First-principles data

DFT (r2SCAN) run on Al5NP4 (space group #82) finished: computed band gap = 1.8 eV
r2SCAN with spin–orbit coupling run on LaPdP (space group P63/mmc) (remark: The undoped crystal's own electrons and holes change the coefficient by 10 μV/K or more up to 10²⁰ per cm³ at 300 K, up to 10²¹ at 600 K and up to 10²¹ at 900 K, and the second set's often at heavier doping and lower temperature too. Those values, of which some even have their sign reversed, hang on the overlap, and on giving electrons and holes the same relaxation time. r2SCAN can close a real gap. HSE06 gives these bands no gap) finished: undoped Seebeck coefficient (a, 300 K) = -4 μV/K, undoped Seebeck coefficient (a, 600 K) = -3 μV/K, undoped Seebeck coefficient (c, 300 K) = -7 μV/K, undoped Seebeck coefficient (c, 600 K) = -38 μV/K, undoped Seebeck coefficient (c, 900 K) = -84 μV/K
DFT (r2SCAN) run on AgIn6Sb (space group #123) finished: formation energy = 0.1 eV/atom
DFT (r2SCAN) run on AuCaLaSn (space group #216) finished: sunlight absorbed by an opaque piece = 43 %, daylight through a 10 nm film = 22 %, mean interband ε2 from 800 to 2500 nm = 40
DFT (r2SCAN) run on V6NiAs (space group Pm-3) finished: mean Bader basin volume (V) = 11.5 Å³, mean Bader basin volume (Ni) = 15.7 Å³, mean Bader basin volume (As) = 18.5 Å³
r2SCAN+rVV10 shifted to the HSE06 gap run on AcCs3O3 (space group #74) finished: computed onset above band gap = 1.19 eV, onset of direct absorption at 10 per μm = 4.33 eV, direct absorption at 589 nm = 0.00 per μm, efficiency of an ideal solar cell 0.5 μm thick by direct absorption = 1.7 %
DFT (r2SCAN) run on MgPd5As (space group P4/mmm) finished: quadrupole coupling size (As) = 7.37 MHz, highest NQR line (As) = 3.69 MHz
r2SCAN+rVV10 shifted to the HSE06 gap run on CaPRbSe4 (space group #11) finished: computed onset above band gap = 0.44 eV, onset of direct absorption at 10 per μm = 3.44 eV, direct absorption at 589 nm = 0.00 per μm, efficiency of an ideal solar cell 0.5 μm thick by direct absorption = 4.9 %
HISS run on Ag3Al5 (space group P4mm) finished: computed band gap = 0.0 eV
DFT (r2SCAN) run on BC2NiTh4 (space group #38) finished: computed band gap = 0.0 eV
DFT (r2SCAN) run on Al2Cs2O10Si3 (space group #43) finished: mean Bader charge (Cs) = 0.91 e, mean Bader charge (Al) = 2.58 e, mean Bader charge (Si) = 3.33 e, mean Bader charge (O) = -1.70 e
DFT (r2SCAN) run on Fe4GaZr (space group #216) finished: wavelength (dip in reflectance) = 440 nm, reflectance (dip in reflectance) = 48 %
DFT (r2SCAN) run on As2O2TiY2Zn (space group #115) finished: resistivity times mean free path along worst axis = 352 ×10⁻¹⁶ Ω m²
DFT (r2SCAN) run on GeMg2Pt3 (space group #166) finished: formation energy = -0.7 eV/atom
r2SCAN+rVV10 run on C15H16INO3 (space group #4) finished: electron mass (along b) = 4.4 m_e, electron mass (at 3° from [101]) = 8.5 m_e
DFT (r2SCAN) run on AlNTi2 (space group #194), (0001) in-plane biaxial strain of +0.5% finished: strain normal to the (0001) plane = -0.295 %